DFT results

[r2SCAN meta-GGA] barium tetrafluoroborate (Ba(BF4)2) (C2/m, monoclinic): B_static = 40 GPa, bulk modulus B at 0 K = 38 GPa, bulk modulus B at 300 K = 34 GPa, Cp(300 K) = 198 J/(mol K), specific heat (300 K) = 0.636 J/(g K)